Calculated properties

Q: What does rev-vdW-DF2 give for MgTe in R-3m (-3% uniaxial strain along [11-20])?
A: The energy difference ΔE with respect to the unstrained lattice is 3.287 meV atom⁻¹ and the σ_uniaxial (tensile > 0) is -1.069 GPa.

Task: estimate the r²SCAN result for TiTaMoMn in F-43m.
Answer: electronic density of states N(E_F) with SO coupling 0.91 per eV per atom

Task: estimate the r²SCAN result for Ti4Mn3Pt in Im-3m.
Answer: volumetric mass density 7.77 g cm⁻³, cohesion energy 4.62 eV/atom and Fermi-level density of states 0.97 per eV per atom

Q: What does r²SCAN give for SrCo2In9 in P6/mmm?
A: The shear modulus G is 33.0 GPa, the Young modulus is 84.4 GPa, the Poisson's ratio σ is 0.28, the volumetric mass density is 7.41 g cm⁻³, the modulus of hydrostatic compression is 63.6 GPa and the universal anisotropy index A^U is 0.09.